First-principles data

| crystal | symmetry | functional | remark | formation energy referenced to the F-43m phases of CdS and CdO [meV/atom] |
|---|---|---|---|---|
| Cd2SO | P-4m2 | PET-OMat-S (machine-learned potential) | doubtful: the cell and its end members may not have kept one structure | 56.95 |